Computed values

1. Pt<sub>2</sub>BaSi<sub>2</sub> (C2/m): DFT-r2SCAN 5p orbital population per Ba atom (occupied states) 6.0, occupied Ba 5p band center relative to the Fermi level -13.87 eV, 5d orbital population per Pt atom (occupied states) 9.0, occupied Pt 5d band center relative to the Fermi level -4.27 eV, 3p orbital population per Si atom (occupied states) 3.1, occupied Si 3p band center relative to the Fermi level -3.65 eV
2. spinel tin nitride, substitutional Nd on the Sn site, 8a position, fractional coordinates 0.12, 0.12, 0.12, equilibrated with the crystal's decomposition phases: r2SCAN with HSE06 band edges formation energy E<sub>f</sub> of the defect with charge +1 for a Fermi level at the top of the valence band 2.58 eV, formation energy E<sub>f</sub> of the defect with charge 0 for a Fermi level at the top of the valence band 2.49 eV, formation energy E<sub>f</sub> of the defect with charge -1 for a Fermi level at the top of the valence band 2.56 eV
3. RbSbS<sub>2</sub> (P-1), Ba substituting for Rb (Ba<sub>Rb</sub>), Wyckoff 2i, x = 0.17, y = 0.44, z = 0.35, growth conditions giving the defect its lowest formation energy: r2SCAN+rVV10 with HSE06 band edges ΔH<sub>f</sub> (E<sub>F</sub> = E<sub>VBM</sub> + E<sub>g</sub>/2) 0.19 eV
4. Co<sub>3</sub>SnP<sub>4</sub>O<sub>16</sub> (Pm): r2SCAN+U net magnetic moment μ 0.00 Bohr magnetons per atom